First-principles data

TbFe4P12 (Im-3), (211) surface, ending in P over FeP2 (out of Fe2P2) and P and, on the other side, ending in P over Fe (out of Fe2P2), P, P and P by r²SCAN => mean surface energy 1.86 J/m², mean tensile surface stress averaged over directions 0.1 N/m
Ca$_2$AgSi$_3$(001) surface (Fmmm, #69), terminated by 2 Ca, with AgSi beneath and, on the other side, AgSi-terminated, with 2 Si beneath by r²SCAN => mean surface energy 1.26 J/m², mean tensile surface stress averaged over directions 0.6 N/m
ZrHg$_3$(100) surface (Pm$\bar{3}$m, #221), ZrHg-terminated, with 2 Hg beneath and, on the other side, terminated by 2 Hg, with ZrHg beneath by r²SCAN => mean surface energy 0.96 J/m², mean tensile surface stress averaged over directions 1.2 N/m
Fe$_2$Al(10$\bar{1}$0) surface (P$\bar{3}$m1, #164), Al-terminated, with Fe beneath and, on the other side, Fe-terminated, with Fe beneath by r²SCAN => mean surface energy 2.36 J/m², mean tensile surface stress averaged over directions 2.4 N/m
B2 DyMg(111) surface, Mg-terminated, with Dy beneath and, on the other side, Dy-terminated, with Mg beneath by r²SCAN => mean surface energy 1.21 J/m², mean tensile surface stress averaged over directions 0.4 N/m
BaSr$_3$Ti$_4$O$_{12}$(100) surface (P4/mmm, #123), BaSr$_3$O$_4$-terminated, with Ti$_4$O$_8$ beneath and, on the other side, Ti$_4$O$_8$-terminated, with BaSr$_3$O$_4$ beneath by r²SCAN => mean surface energy 1.21 J/m², filled surface states above valence top 1.11 eV, mean tensile surface stress averaged over directions 2.1 N/m
TaTeO$_5$(112) surface (P1, #1), O-terminated, with O and 2 O beneath and, on the other side, O-terminated, with O and Te beneath by r²SCAN => mean surface energy 0.57 J/m², mean tensile surface stress averaged over directions 0.6 N/m
Mo8P5 (Pm), (10-1) surface, ending in half a plane of P over Mo by r²SCAN => mean surface energy 2.03 J/m², mean tensile surface stress averaged over directions 2.9 N/m
CoRu$_3$(10$\bar{1}$1) surface (P$\bar{6}$m2, #187), Ru-terminated, with Ru and Co beneath and, on the other side, Ru-terminated, with Co beneath by r²SCAN => mean surface energy 2.88 J/m², mean tensile surface stress averaged over directions 1.9 N/m
Hf$_3$Si(110) surface (Pm$\bar{3}$m, #221), HfSi-terminated, with 2 Hf beneath and, on the other side, terminated by 2 Hf, with HfSi beneath by r²SCAN => mean surface energy 2.00 J/m², mean tensile surface stress averaged over directions 2.5 N/m
Zr$_2$Co$_{12}$P$_7$(10$\bar{1}$0) surface (P$\bar{6}$, #174), Co-terminated, with P, Co and Co beneath and, on the other side, Co-terminated, with P and Zr beneath by r²SCAN => mean surface energy 2.04 J/m², mean tensile surface stress averaged over directions 1.0 N/m
orthorhombic RbLi6(BO3)2F (010) surface (Pnma), outermost layer Li, subsurface O and, on the other side, outermost layer RbF, subsurface Li by r²SCAN => mean surface energy 0.36 J/m², mean tensile surface stress averaged over directions 0.3 N/m
AgCuIn$_2$Se$_4$(101) surface (I$\bar{4}$2m, #121), Ag-terminated, with Se beneath and, on the other side, Se-terminated, with In beneath by r²SCAN+rVV10 => mean surface energy 0.77 J/m², mean tensile surface stress averaged over directions 0.3 N/m
Nb$_3$Bi(100) surface (Pm$\bar{3}$n, #223), Nb-terminated, with Nb$_2$Bi beneath and, on the other side, Nb$_2$Bi-terminated, with Nb beneath by r²SCAN => mean surface energy 1.99 J/m², mean tensile surface stress averaged over directions 2.3 N/m
Y$_8$SiTe$_4$Se$_3$(10$\bar{1}$1) surface (R$\bar{3}$m, #166), terminated by half a layer of Y, with TeSe$_2$ (out of Te$_2$Se$_2$), 2 Y and 2 Y beneath and, on the other side, terminated by Te (out of Te$_2$Se$_2$), with half a layer of Y and 2 Y beneath by r²SCAN+rVV10 => mean surface energy 1.14 J/m², mean tensile surface stress averaged over directions 0.4 N/m
Ca$_2$IrO$_4$(010) surface (Cmmm, #65), IrO$_2$-terminated, with O beneath and, on the other side, O-terminated, with 2 Ca beneath by r²SCAN => mean surface energy 1.22 J/m², mean tensile surface stress averaged over directions 0.8 N/m
CaPt$_4$Au(110) surface (F$\bar{4}$3m, #216), terminated by 2 Pt, with CaPt$_2$Au beneath and, on the other side, CaPt$_2$Au-terminated, with 2 Pt beneath by r²SCAN => mean surface energy 1.38 J/m², mean tensile surface stress averaged over directions 2.0 N/m
La$_4$Ge$_3$(211) surface (I$\bar{4}$3d, #220), terminated by half a layer of La, with La and Ge beneath by r²SCAN => mean surface energy 1.01 J/m², mean tensile surface stress averaged over directions 0.7 N/m
(100) cubic PrV2Al20 surface (Fd-3m), terminated by 2 Al over 4 Al (out of PrAl4) and 2 Al and, on the other side, terminated by Pr (out of PrAl4) over 4 Al by r²SCAN => mean surface energy 1.21 J/m², mean tensile surface stress averaged over directions 2.4 N/m
LaRu$_2$As$_2$(001) surface (I4/mmm, #139), As-terminated, with 2 Ru beneath and, on the other side, La-terminated, with As beneath by r²SCAN => mean surface energy 0.88 J/m², mean tensile surface stress averaged over directions -0.1 N/m
Cu$_4$SnP$_{10}$(01$\bar{1}$2) surface (R3m, #160), CuP$_2$-terminated, with Cu$_2$P$_2$ beneath and, on the other side, Sn-terminated, with CuP$_2$ beneath by r²SCAN => mean surface energy 1.03 J/m², mean tensile surface stress averaged over directions 0.0 N/m
Co$_3$Pt$_5$(001) surface (P4/mmm, #123), Pt-terminated, with Co, Pt and Pt beneath and, on the other side, Pt-terminated, with Co, Pt and Co beneath by r²SCAN => mean surface energy 1.63 J/m², mean tensile surface stress averaged over directions 2.0 N/m
Ni5P2 (P63cm), (10-11) surface, ending in Ni over NiP, Ni and P and, on the other side, ending in Ni over NiP and Ni2P by r²SCAN => mean surface energy 1.73 J/m², mean tensile surface stress averaged over directions 1.7 N/m
4Hc-TaSe$_2$(0001) surface (P6$_3$mc, #186), Se-terminated, with Ta beneath by r²SCAN+rVV10 => mean surface energy 0.19 J/m², cleavage energy 24.0 meV/Å², mean tensile surface stress averaged over directions -0.1 N/m
monoclinic Cu2HgSnSeS3 (001) surface (Cm), outermost layer a half-occupied layer of Cu, subsurface 2 S and, on the other side, outermost layer a half-occupied layer of Cu, subsurface SeS by r²SCAN => mean surface energy 0.32 J/m², mean tensile surface stress averaged over directions -0.1 N/m
CuGaTeS(110) surface (I2$_1$2$_1$2$_1$, #24), CuGaS$_2$-terminated, with CuGaTe$_2$ beneath and, on the other side, CuGaTe$_2$-terminated, with CuGaS$_2$ beneath by r²SCAN => mean surface energy 0.35 J/m², filled surface states above valence top 0.14 eV, mean tensile surface stress averaged over directions 0.3 N/m
LiEu$_2$IrO$_6$(011) surface (P2$_1$/c, #14), terminated by half a layer of Li, with O beneath by r²SCAN => mean surface energy 0.98 J/m², mean tensile surface stress averaged over directions 0.0 N/m
ordered SnTe$_{0.25}$Se$_{0.75}$(001) surface (Pm, #6), Te-terminated, with 2 Sn beneath and, on the other side, Se-terminated, with 2 Sn beneath by r²SCAN+rVV10 => mean surface energy 0.50 J/m², mean tensile surface stress averaged over directions 1.1 N/m
Al2SbAs (I-42d), (101) surface, ending in half a plane of Sb over Al by r²SCAN+rVV10 => mean surface energy 1.10 J/m², filled surface states above valence top 0.53 eV, empty surface states below conduction bottom 0.59 eV, mean tensile surface stress averaged over directions 1.6 N/m
AgCuHgSnTe4 (I-4), (001) surface, ending in half a plane of Te over AgCu and, on the other side, ending in half a plane of Te over HgSn by r²SCAN+rVV10 => mean surface energy 0.55 J/m², mean tensile surface stress averaged over directions 0.4 N/m
HfAl$_4$C$_4$(01$\bar{1}$1) surface (P$\bar{3}$m1, #164), Al-terminated, with Al, HfC$_2$, Al, Al and C beneath and, on the other side, C-terminated, with Al beneath by r²SCAN => mean surface energy 2.19 J/m², mean tensile surface stress averaged over directions 0.3 N/m
Sc4GeS2 (Cmcm), (001) surface, ending in Sc over S, Sc and ScGe and, on the other side, ending in S over Sc and ScGe by r²SCAN => mean surface energy 1.16 J/m², mean tensile surface stress averaged over directions 1.1 N/m